According to r2SCAN, cubic RbCdF3 (Pm-3m) has a unit cell volume of 86.08 Å³ and a number of atoms in the cell of 5.
At the PBEsol level, palladinite (PdO) shows a unit cell volume of 49.13 Å³ and a number of formula units Z of 2.
At the PBEsol level, MnCoNiAl (P4mm) shows a unit cell volume of 46.35 Å³ and a number of formula units Z of 1.
At the rVV10 level, Al2S3 (Cm, monoclinic) shows a unit cell volume (Z = 2) of 200.8 Å³.
At the PET-OMat-S (machine-learned potential) level, CoB (Pnma, orthorhombic) shows a unit cell volume of 62.14 Å³ and a number of atoms in the cell of 8.
According to r2SCAN, AlTcTi2 (Fm-3m, cubic) has a unit cell volume of 245.3 Å³ and a number of atoms in the cell of 16.
At the SevenNet-0 (machine-learned potential) level, AgCuZrMg (F-43m, cubic) shows a unit cell volume (Z = 4) of 286.7 Å³.
According to PBE, CuHgSTe (P-4m2, tetragonal) has a unit cell volume (8 atoms) of 206.4 Å³ and a volume per atom of 25.80 Å³.
According to PBE, InSc3N4 (Pm-3m, cubic) has a unit cell volume of 95.20 Å³ and a number of formula units Z of 1.
At the vdW-DF-cx level, anti-NiAs-type CrH shows a unit cell volume of 26.20 Å³ and a number of formula units Z of 2.
At the r2SCAN+rVV10 level, alpha-GaO2H (Pnma, orthorhombic) shows a unit cell volume (Z = 4) of 129.8 Å³.
At the PBEsol level, Ga2ZnHf (P4/mmm, tetragonal) shows a unit cell volume of 63.69 Å³ and a number of formula units Z of 1.
According to PBEsol, YTi2Si2 (P-3m1) has a unit cell volume of 101.1 Å³ and a number of atoms in the cell of 5.
According to r2SCAN, Ti6BSb2 (P-62m, hexagonal) has a unit cell volume of 150.0 Å³ and a number of formula units Z of 1.
According to r2SCAN, AlCu4Sc5 (P4/mmm, tetragonal) has a unit cell volume of 174.5 Å³, a number of atoms in the cell of 10 and a volume per atom of 17.45 Å³.
At the MACE-MPA-0 (machine-learned potential) level, Ni4TiZr (Cmmm, orthorhombic) shows a unit cell volume of 163.5 Å³ and a number of formula units Z of 2.
At the optB88-vdW level, In2Na2SiS6 (Cc, monoclinic) shows a unit cell volume (44 atoms) of 1100 Å³.
According to PET-OMat-S (machine-learned potential), InTiZrC (P-6m2, hexagonal) has a unit cell volume of 135.3 Å³, a number of formula units Z of 2 and a volume per atom of 16.92 Å³.
According to r2SCAN, Bi2Ga4In5 (C2/m, monoclinic) has a unit cell volume (Z = 2) of 576.8 Å³.
According to r2SCAN, In2CuTlSe4 (R3m, rhombohedral) has a unit cell volume (hexagonal axes, Z = 3) of 601.4 Å³.
At the r2SCAN+U level, GaSc2FeCoO7 (P6_3mc, hexagonal) shows a unit cell volume (Z = 2) of 271.2 Å³.
At the LDA level, Ta3WC4 (P2/m) shows a unit cell volume of 85.18 Å³ and a number of atoms in the cell of 8.
At the r2SCAN+U level, Co5Cu4O9 (P1, triclinic) shows a unit cell volume (18 atoms) of 176.9 Å³.
At the r2SCAN level, MgEu3Se2Te2 (R3m, rhombohedral) shows a unit cell volume (hexagonal axes) of 707.8 Å³ and a number of formula units Z of 3.
At the r2SCAN level, PdCa2H4 (Pnma, orthorhombic) shows a unit cell volume of 345.2 Å³ and a number of atoms in the cell of 28.
At the LAK level, TiNiAl2 (P4/mmm) shows a unit cell volume (Z = 1) of 56.77 Å³ and a volume per atom of 14.19 Å³.
At the r2SCAN level, Ga2Zn2Ba (I4/mmm, tetragonal) shows a unit cell volume of 220.2 Å³ and a number of atoms in the cell of 10.
At the PET-OMAD-S (machine-learned potential) level, Mg3S2Se (P3m1, trigonal) shows a unit cell volume (Z = 1) of 142.1 Å³ and a volume per atom of 23.68 Å³.
At the r2SCAN level, ZnSr2Si2O7 (P-42_1m, tetragonal) shows a unit cell volume (24 atoms) of 331.0 Å³.
According to PBEsol, CuGd2O4 (I4/mmm, tetragonal) has a unit cell volume of 175.4 Å³, a number of formula units Z of 2 and a volume per atom of 12.53 Å³.
At the PET-OMAD-S (machine-learned potential) level, Sn6GeSi3 (R3m, rhombohedral) shows a unit cell volume (hexagonal axes) of 858.9 Å³, a number of formula units Z of 3 and a volume per atom of 28.63 Å³.
According to rev-vdW-DF2, HfSn2SiS2Se6 (Cm, monoclinic) has a unit cell volume of 598.5 Å³, a number of atoms in the cell of 24 and a volume per atom of 24.94 Å³.